Co₂B (dicobalt boride) (I4/mcm, tetragonal), (312) slab by r2SCAN -> vacuum work function 4.76 eV